DFT results

* CuSnTe2 in R-3m, #166: DFT-r2SCAN electron-phonon resistivity at 300 K 25.5 μΩ-cm
* Zr8Sn2C4SbAs in Imm2, #44: vdW-DF2 average DOS within approximately ±0.4 eV of the Fermi level 0.427 states/eV per atom
* Sr2CaBN3 in P4/mmm, self-trapped hole: DFT-r2SCAN (remark: no self-trapped carrier was found) self-trapping energy 0.00 eV
* BaAgInGe2 in I-4m2: DFT-r2SCAN reflectance at a wavelength of 450 nm 49 %, reflectance at a wavelength of 550 nm 50 %, reflectance at a wavelength of 633 nm 49 %, reflectance at a wavelength of 650 nm 49 %
* ordered FeSe0.5S1.5 in Pm, #6: DFT-r2SCAN average QTAIM atomic volume of Fe 9.4 Å^3, average QTAIM atomic volume of Se 17.5 Å^3, average QTAIM atomic volume of S 16.4 Å^3
* Sr3TiNb2O9 in P-3m1, #164: r2SCAN+U on-site magnetic moment m_Ti 0.06 Bohr magnetons
* ordered RbSe1.25S0.75 in C2/m, #12: DFT-HSE06 computed band gap 0.00 eV
* In3Bi in P4/mmm, #123: r2SCAN+rVV10 average imaginary part of the interband relative permittivity (800–2500 nm) 67
* Rh3B in Imm2, #44: DFT-r2SCAN Rh–B nearest-neighbor distance 2.10 Å
* Pd15Zn4Bi in P4/mmm, #123: DFT-r2SCAN D(E_F) 0.85 per eV per atom
* Ru3Al2Si4 in Cmcm, #63, u: 7.2, j: 0.82, double counting: fixed, bands: pbesol, kelvin: 600: PBEsol+DMFT at 600 K with U = 7.2 eV, J = 0.82 eV and a fixed double counting share of the density of states projected onto magnetic ions at the poorer gap edge in dynamical mean-field theory (0 if there is no gap or a wide band sets it) 0.00 %
* I41/amd CaCrO4(101) on C2/m SrBi2O4(100): r2SCAN+rVV10 with HSE06 band edges valence band step from the substrate to the film -1.53 eV, conduction band step from the substrate to the film -1.50 eV
* Zr5Al2Sb in I4/mcm, #140: DFT-r2SCAN average QTAIM atomic volume of Zr 18.7 Å^3, average QTAIM atomic volume of Al 22.4 Å^3, average QTAIM atomic volume of Sb 31.0 Å^3
* LaAuO2 in P6_3/mmc, #194: TPSSh computed min. direct gap 3.459 eV
* In3SbTe2 in Immm, #71: r2SCAN+rVV10 B_0 54 GPa
* Ca3CuIrO6 in C2/c, at 300 K: DFT-r2SCAN 50% thermal conductivity accumulation frequency at 100 nm grain size 71 1/cm, 90% thermal conductivity accumulation frequency at 100 nm grain size 255 1/cm